Computed values

At the r2SCAN+D3(BJ) level, t-selenium (strained +4.5% in shear between [11$\bar{2}$0] and [0001]) (remark: doubtful: it relaxed to a cell whose proportions differ from the given one's by over 8%) shows a calculated band gap of 0.95 eV. Experiment gives unstrained Se (grey (trigonal), P3121) a band gap of 1.8 eV.
According to r2SCAN+rVV10, Cs$_{3}$AuSe$_{2}$ (R$\bar{3}$c, no. 167) has an E_above_hull of 0.0 meV per atom, a cohesive energy per atom of 3.05 eV atom⁻¹, a theoretical density of 4.84 g cm⁻³ and an E$_{form}$ (SOC) of -1.118 eV atom⁻¹.
At the PET-OMAD-S (machine-learned potential) level, VRu$_{2}$Si (P4/mmm, no. 123) shows a lowest zone-centre optic mode frequency (negative when imaginary) of 155.4 cm-1.
At the DFT-r2SCAN level, the (010) surface of ordered Na$_{0.5}$Li$_{0.5}$Ba$_{1.5}$Ca$_{2.5}$B$_{3}$N$_{6}$ (Cm, no. 8) shows a surface energy σ of 1.32 J/m².
According to r2SCAN+D4, TaSe$_{5}$ (Cmcm, no. 63) has a smallest principal value of the plasma frequency tensor of 0.62 eV, a largest principal plasma frequency of 4.54 eV, a plasma energy along the a direction of 3.97 eV, an ω$_{p}$ (E ∥ b) of 0.62 eV, a plasma frequency for light polarized along c of 4.54 eV and a √⟨v_F²⟩ of 7.28 10⁵ m/s.
At the r2SCAN with HSE06 band edges level, a Ca monovacancy in CaS$_{3}$O$_{10}$ (P2$_{1}$/c, no. 14) (in the growth regime where the defect forms most readily) (remark: further charges may be stable) shows a formation energy for E$_{F}$ in the middle of the band gap of -0.60 eV.
According to DFT-r2SCAN, Pd$_{4}$Cu$_{4}$Ag (P$\bar{1}$, no. 2) has a palladium 4d occupation number per atom of 9.5, a palladium 4d band centre (filled states only, Fermi level at zero) of -2.54 eV, a copper 3d occupation number per atom of 9.8, a copper 3d band centre (filled states only, Fermi level at zero) of -2.22 eV, a silver 4d occupation number per atom of 9.8 and a silver 4d band centre (filled states only, Fermi level at zero) of -4.69 eV.
According to DFT-HSE06, NdAgPb (P6$_{3}$mc, no. 186) has an equilibrium electron-hole pair density of the undoped crystal at 300 K of 2.6e+20 cm⁻³, an equilibrium electron-hole pair density of the undoped crystal at 600 K of 2.8e+20 cm⁻³ and an equilibrium electron-hole pair density of the undoped crystal at 900 K of 3.3e+20 cm⁻³.